Simulation summary

At the HSE06 level, SnCu₂Cl₆ in R3̄, no. 148 shows a computed band gap energy Eg of the free-standing monolayer of 2.21 eV.